DFT results

[r²SCANh] vanadium(IV) oxide(B) (space group C2/m): volume of the conventional unit cell = 270.2 Å³, number of formula units Z = 8